DFT results

crystal & symmetry & theory & remark & result & measured \\
\hline
HfKO$_{2}$F & P4/mmm & HSE06 & - & calculated least direct gap 5.28 eV; density 6.23 g/cm³ & - \\
CuAs2Cl & P21/m & HSE06 & - & calculated least direct gap 1.24 eV & - \\
Mn$_{3}$La$_{2}$O$_{9}$ & Cmmm & r2SCAN & - & calculated least direct gap 1.02 eV & - \\
ScCsTe$_{2}$ & I$\bar{4}$2d & r2SCANh & - & calculated least direct gap 2.95 eV; density 3.92 g/cm³; energy above competing phases 129 meV/atom & - \\
TcReBa$_{2}$O$_{6}$ & Fm$\bar{3}$m & r2SCAN & - & calculated least direct gap 0.99 eV & - \\
iron tetraboride & P4$_{2}$/nmc & PBE & - & calculated least direct gap 1.79 eV & - \\
γ-cesium lead iodide & - & HSE06 & - & calculated least direct gap 2.32 eV & - \\
Cs$_{3}$SbO$_{4}$ & I$\bar{4}$3m & HSE06 & - & calculated least direct gap 4.61 eV & - \\
NiAs2 & C2/c & HSE06 & - & calculated least direct gap 1.28 eV & NiAs2 (β, rammelsbergite, marcasite type, Pnnm): band gap 0.05 eV (ceramic, approximate thermal gap from 400-500 K data, sintered sample, resistivity versus temperature) \\
SiPN$_{3}$ & Cc & HSE06 & - & calculated least direct gap 5.85 eV; density 3.00 g/cm³; energy above competing phases 13 meV/atom & - \\
Bi$_{3}$Tm$_{2}$Tl$_{5}$Te$_{10}$ & C2/m & HSE06 & 4f levels left out & calculated least direct gap 1.40 eV & - \\
SbTeBr & Pnma & HSE06 & - & calculated least direct gap 1.59 eV & - \\